* Pd4P (I41/a): r2SCAN second-order elastic constant C16 17.7 GPa
* C22H24Er2O16 (No. 2): r2SCAN+rVV10 second-order elastic constant C11 55.1 GPa, second-order elastic constant C12 11.9 GPa, second-order elastic constant C13 21.3 GPa, second-order elastic constant C22 58.1 GPa, second-order elastic constant C23 25.6 GPa, second-order elastic constant C33 99.7 GPa
* Ho3Co2Ge3 (No. 63): r2SCAN second-order elastic constant C44 61.7 GPa, second-order elastic constant C55 67.8 GPa, second-order elastic constant C66 76.3 GPa
* TaCo2Zn (No. 225): r2SCAN second-order elastic constant C11 289 GPa, second-order elastic constant C12 146 GPa, second-order elastic constant C44 141 GPa
* Mg2Pd6BP (No. 2): r2SCAN second-order elastic constant C24 5.4 GPa, second-order elastic constant C25 -22.8 GPa, second-order elastic constant C26 -9.2 GPa, second-order elastic constant C34 1.4 GPa, second-order elastic constant C35 3.0 GPa, second-order elastic constant C36 0.4 GPa
* C3H3KO3 (No. 14): r2SCAN+rVV10 second-order elastic constant C11 22.9 GPa, second-order elastic constant C12 19.5 GPa, second-order elastic constant C13 10.9 GPa, second-order elastic constant C22 41.1 GPa, second-order elastic constant C23 10.6 GPa, second-order elastic constant C33 27.5 GPa
* Na2PtH6 (Fm-3m): r2SCAN second-order elastic constant C11 47.2 GPa, second-order elastic constant C12 15.3 GPa, second-order elastic constant C44 19.5 GPa
* Zr4GaC2 (No. 63): r2SCAN second-order elastic constant C11 302 GPa, second-order elastic constant C12 108 GPa, second-order elastic constant C13 85.6 GPa, second-order elastic constant C22 267 GPa, second-order elastic constant C23 105 GPa, second-order elastic constant C33 266 GPa
* MgAl7 (No. 225): r2SCAN second-order elastic constant C11 139 GPa, second-order elastic constant C12 56.1 GPa, second-order elastic constant C44 51.0 GPa
* Rb2ZnF6 (No. 225): r2SCAN second-order elastic constant C11 32.6 GPa, second-order elastic constant C12 15.0 GPa, second-order elastic constant C44 10.1 GPa
* Y3Mg2RhIr2Sn (Amm2): r2SCAN second-order elastic constant C44 36.4 GPa, second-order elastic constant C55 45.7 GPa, second-order elastic constant C66 49.6 GPa
* Pd3Cu3B (Fd-3m): r2SCAN second-order elastic constant C11 254 GPa, second-order elastic constant C12 151 GPa, second-order elastic constant C44 62.7 GPa